At the r2SCAN+SOC level, triclinic WMo3O12 in P1, triclinic shows a unit-cell volume of 211.3 Å³, a number of formula units Z of 1 and a volume per atom of 13.21 Å³.
According to MS0, CsZn4N2As in P4/mmm has a unit cell volume of 140.9 Å³ and a number of atoms in the cell of 8.
At the r²SCAN level, La4MoSbSe2 in P2/m shows a volume of the unit cell (Z = 1) of 248.2 Å³.
At the r²SCAN level, tetragonal SnMnNa2Se4 in I-4, tetragonal shows a conventional cell volume (16 atoms) of 465.5 Å³ and a volume per atom of 29.09 Å³.
At the r²SCAN level, orthorhombic Tl2KF7 in Cmmm, orthorhombic shows a unit-cell volume of 329.8 Å³ and a number of formula units Z of 2.
At the vdW-DF-cx level, trigonal Tl2S in P-3m1, trigonal shows a unit-cell volume of 88.83 Å³ and a number of atoms in the cell of 3.
At the r2SCAN+rVV10 level, trigonal BiNaCs2Cl6 in P-3m1, trigonal shows a cell volume of 311.5 Å³ and a number of formula units Z of 1.
According to PBE, hexagonal NbTlC2 in P63mc, hexagonal has a cell volume of 132.1 Å³, a number of atoms in the cell of 8 and a volume per atom of 16.51 Å³.
At the r2SCAN+rVV10 level, monoclinic MoHg3K4S8 in P2, monoclinic shows a volume of the conventional unit cell of 431.5 Å³ and a number of atoms in the cell of 16.
At the BEEF-vdW level, Zr2AgCu in P4mm shows a conventional cell volume of 77.01 Å³ and a number of formula units Z of 1.
According to HSE06+D3, InGaSSe2 in R3m has a conventional cell volume (hexagonal axes, 15 atoms) of 371.6 Å³.
At the r²SCAN level, hexagonal TaK3F8 in P63mc, hexagonal shows a unit cell volume of 366.0 Å³ and a number of atoms in the cell of 24.
At the HISS level, hexagonal GaMgLa in P63/mmc, hexagonal shows a unit-cell volume (Z = 2) of 156.1 Å³ and a volume per atom of 26.02 Å³.
At the r²SCAN level, rhombohedral VZrC2 in R-3m, rhombohedral shows a unit-cell volume (hexagonal axes) of 130.7 Å³ and a number of atoms in the cell of 12.
According to vdW-DF3-opt1, cubic AgScMg2 in F-43m, cubic has a unit cell volume (Z = 4) of 312.6 Å³.
According to r²SCAN, orthorhombic Al8NiTi4 in Cmmm, orthorhombic has a volume of the unit cell of 405.6 Å³, a number of atoms in the cell of 26 and a volume per atom of 15.60 Å³.